Calculations on Y8C3OS3 (R-3m) with DFT-r2SCAN yield a unscreened plasma energy of free electrons of 2.87 eV, a least unscreened plasma energy over polarisations of 2.57 eV, a lowest plasmon of 13.53 eV, a sunlight absorbed by an opaque piece of 65 %, a daylight through a 10 nm film of 50 % and a width of hyperbolic range of 0.00 eV.

With DFT-r2SCAN, we obtain for Al2PtZr2 (P4/mbm) a quadrupole coupling size (Al) of 3.74 MHz and a highest NQR line (Al) of 1.12 MHz.

Calculations on GaNaSeS (Cc) with r2SCAN+rVV10 yield a quadrupole coupling size (Ga) of 17.1 MHz, a highest NQR line (Ga) of 8.62 MHz, a field gradient Vzz (Se) of -20.9 ×10²¹ V/m², a field gradient's asymmetry (Se) of 0.97, a field gradient Vzz (S) of -9.36 ×10²¹ V/m² and a field gradient's asymmetry (S) of 1.

Calculations on C12H10N2O (Pc) with r2SCAN+rVV10 yield a shear modulus of 6.2 GPa, a Young's modulus of 16.0 GPa, a Poisson ratio of 0.29, a density of 1.43 g/cm³, a hydrostatic bulk modulus of 12.2 GPa and a universal anisotropy index of 3.2.

Calculations on Zn8Mg3Sc (R3m) with DFT-r2SCAN yield a shear modulus of 48.8 GPa, a Young's modulus of 121 GPa, a Poisson ratio of 0.24, a density of 5.48 g/cm³, a hydrostatic bulk modulus of 78.7 GPa and a universal anisotropy index of 0.29.

Calculations on UBi6S12 (R-3) with r2SCAN+rVV10 yield a mean Bader basin volume (Bi) of 22.1 Å³, a mean Bader basin volume (U) of 17.6 Å³ and a mean Bader basin volume (S) of 28.3 Å³.

With r2SCAN+rVV10, we obtain for Zn2Ca3Sb4 (C2/m) a states at the Fermi level per eV per atom of its element (Ca 3d) of 0.24, a states at the Fermi level per eV per atom of its element (Zn 3d) of 0.011, a states at the Fermi level per eV per atom of its element (Sb 5s) of 0.026 and a states at the Fermi level per eV per atom of its element (Sb 5p) of 0.59.

With DFT-HSE06, we obtain for SnZnCa (P63mc) (at 1.5 GPa) (remark: without LO-TO splitting) a highest zone-center phonon of 232 cm⁻¹.

Calculations on C2/m AlNbO4(001) on C2/m Sb2AsS2(20-1) with r2SCAN+rVV10 with HSE06 band edges yield a valence offset (film less substrate) of -3.81 eV and a conduction offset (film less substrate) of 0.70 eV.

Calculations on TiHfCa2As4 (P2/m) with DFT-r2SCAN yield a nearest neighbours (Ti–As) of 2.66 Å, a nearest neighbours (Hf–As) of 2.71 Å and a nearest neighbours (Ca–As) of 2.91 Å.

With PET-OMat-S (machine-learned potential), we obtain for In5N4Sb (I-4) an elastic constant C44 of 53.91 GPa, a Poisson's ratio (Hill average) of 0.315, a Vickers hardness (empirical estimate) of 5.687 GPa, a longitudinal speed of sound in a polycrystal of 4.606 km/s, a transverse speed of sound in a polycrystal of 2.392 km/s and an elastic Debye temperature of 298.9 K.

Calculations on Al2In2PSb3 (Pmm2) with DFT-r2SCAN yield a hole mass (harmonic mean over directions) of 0.146 m_e.